rhombohedral Ti2NbCN2 (space group #166) / r2SCAN with the coupling to phonons / electronic specific heat coefficient γ calculated with r2SCAN 5.58 mJ/(mol K²)
tetragonal TiNb4MoSn2 (space group #115) / r2SCAN with the coupling to phonons / electronic specific heat coefficient γ calculated with r2SCAN 81.37 mJ/(mol K²)